Computed values

* BaMn₄O₈ (barium manganese oxide) (I4/m, No. 87): r2SCAN nearest neighbours (Mn–O) 1.86 Å, nearest neighbours (Ba–O) 2.82 Å
* SrPdZnGa₂ intermetallic (I-4m2, No. 119): r2SCAN reflectance (450 nm) 55 %, reflectance (550 nm) 63 %, reflectance (633 nm) 62 %, reflectance (650 nm) 63 %
* Tl₃AsS₄ (Pnma, No. 62), r2SCAN+rVV10 optimized structure: PBE0 calculated least direct gap 2.88 eV [observed: band gap 1.8 eV]
* YScSb (yttrium scandium antimonide) (P4/nmm, No. 129), (001) face, Y termination above Sb: r2SCAN surface energy 0.84 J/m2
* hexagonal MnBi(10-10) contact to cubic Si(110): r²SCAN+rVV10 with HSE06 band edges (remark: this method failed a lab check: a barrier's change between two metals on one substrate) electron barrier 0.51 eV, hole barrier 0.61 eV
* YCu₂Si (yttrium copper silicide) (P6₃/mmc, No. 194): HSE06 lowest optical phonon at the zone centre (negative if imaginary) 101.1 cm⁻¹
* HfZr₂Ni₂Pt₂As₄ (Pm, No. 6): r2SCAN resistivity times mean free path along worst axis 154 ×10⁻¹⁶ Ω m²
* SrCoGa intermetallic (P4/nmm, No. 129): r²SCAN+rVV10 electrons per atom (filled shells, Co 3d) 7.8, band centre from the Fermi level (filled shells, Co 3d) -2.19 eV, electrons per atom (filled shells, Ga 4s) 1.5, band centre from the Fermi level (filled shells, Ga 4s) -6.50 eV, electrons per atom (filled shells, Ga 4p) 2.9, band centre from the Fermi level (filled shells, Ga 4p) -2.17 eV
* KNa₂AsO₄ (I-42m, No. 121): r2SCAN calculated least direct gap 4.62 eV
* CsFeF₄ (cesium iron fluoride) (Pmma, No. 51): r²SCAN+U elastic constant (C11) 114 GPa, elastic constant (C12) 20.6 GPa, elastic constant (C13) 17.7 GPa, elastic constant (C22) 150 GPa, elastic constant (C23) 27.0 GPa, elastic constant (C33) 68.2 GPa
* Cs₄Na₂PAs (P-6m2, No. 187): TM (remark: doubtful: it includes the strain energy of another functional's geometry) formation energy -0.31 eV/atom
* Sc₂Ag₂Al intermetallic (Cmmm, No. 65): r2SCAN nearest neighbours (Ag–Al) 2.70 Å, nearest neighbours (Sc–Ag) 2.93 Å
* rhombohedral MoS₂(0001) covered by cubic HfRu(110): r²SCAN+rVV10 (remark: this method failed a lab check: work of separation) work of separation 1.57 J/m²
* Pd4Ag3Sn2 (C2/m): PET-OMat-S (machine-learned potential) formation energy -0.32 eV/atom
* Gd₂Zr₂O₇ (gadolinium zirconium oxide) (Pmm2, No. 25): r2SCAN calculated band gap 3.93 eV
* K2LaAcO4 (P2/m): r2SCAN hole mass (at 3° from a) 1.2 m_e, hole mass (along b) 1.5 m_e, hole mass (at 3° from the normal to the ab plane) 6.8 m_e